formula & symmetry & functional & volume of the conventional unit cell [Å³] & number of atoms in the cell \\
\hline
Ru$_{2}$RhNi & P2/m, no. 10 & optB86b-vdW & 51.88 & 4 \\